First-principles data

Within PBEsol, Sc3Sb2Se in Immm (-2.4% uniaxial strain along [100]) is found to have a lowest optical phonon at the zone centre (negative if imaginary) of 57.40 cm⁻¹.

Cd4Se2STe in Pm, No. 6 was studied in r2SCAN, where its lowest optical phonon at the zone centre (negative if imaginary) equals 28.49 cm⁻¹.

Mg5NiO6 in C2/m, No. 12 was studied in PET-OMat-S (machine-learned potential), where its lowest optical phonon at the zone centre (negative if imaginary) equals 213.8 cm⁻¹.

HfZrZnIn in I4/mmm, No. 139 (at 15 GPa) was studied in SevenNet-0 (machine-learned potential), where its lowest optical phonon at the zone centre (negative if imaginary) equals 88.27 cm⁻¹.

Ca2V2O7 in P-1, No. 2 was studied in PBEsol, where its lowest optical phonon at the zone centre (negative if imaginary) equals 62.69 cm⁻¹, its mean electronic relative permittivity equals 4.077 and its long-wavelength refractive index (mean over directions) equals 2.019.

CuHf2As3 in P-4m2, No. 115 was studied in r2SCAN, where its lowest optical phonon at the zone centre (negative if imaginary) equals 60.41 cm⁻¹.

Within r2SCAN+D3(BJ), monoclinic As2Se3 in P21/c (-3% uniaxial strain along [001], other dimensions held) is found to have a lowest optical phonon at the zone centre (negative if imaginary) of 18.46 cm⁻¹.

Within GFN1-xTB (tight binding), W in P6/mmm, No. 191 is found to have a lowest optical phonon at the zone centre (negative if imaginary) of -168.4 cm⁻¹.

InSbS3 in C2/m, No. 12 was studied in SevenNet-l3i5+D3(BJ) (machine-learned potential), where its lowest optical phonon at the zone centre (negative if imaginary) equals 23.50 cm⁻¹.

Within PBEsol, PtIrAl2 in I-4m2 is found to have a lowest optical phonon at the zone centre (negative if imaginary) of 101.7 cm⁻¹.

Within r2SCAN, Sn2Ge3S2Te3 in Cm, No. 8 is found to have a lowest optical phonon at the zone centre (negative if imaginary) of 33.80 cm⁻¹.

Within r2SCAN, Sr2STe in R-3m is found to have a lowest optical phonon at the zone centre (negative if imaginary) of 97.25 cm⁻¹, a mean lattice thermal conductivity at 300 K of 3.905 W/(m K), a lattice thermal conductivity across the c axis at 300 K of 3.650 W/(m K), a lattice thermal conductivity along the c axis at 300 K of 4.415 W/(m K) and a mean lattice thermal conductivity at 300 K with a single isotope of each element of 3.962 W/(m K).